DFT results

## Hf2TiC3 (P-3m1)
DFT-r2SCAN results
bulk modulus: 247 GPa

## CoNbO4 (C2/m), Cl dopant on an O site (Cl_O), Wyckoff 4i, at 0.14 0 0.03 in direct coordinates
r2SCAN with HSE06 band edges results
remark: further charges may be stable
unpaired electrons (charge +1): 0.00
unpaired electrons (charge 0): 1

## I-42d CdSnP2(100) on F-43m InP(100), fit 2
r2SCAN+rVV10 results
remark: not checked against measurements
valence offset (film less substrate): 0.06 eV
conduction offset (film less substrate): -0.15 eV

## Na2BeGeTe4 (I-4)
DFT-HSE06 results
theoretical least direct gap: 2.10 eV
theoretical band gap with spin-orbit coupling: 1.41 eV
theoretical least direct gap with spin-orbit coupling: 2.05 eV